Computed values

With PBE, we obtain for LiSr2NpO6 in P2_1/c, No. 14 a unit cell volume of 284.4 Å³, a number of atoms in the cell of 20 and a volume per atom of 14.22 Å³.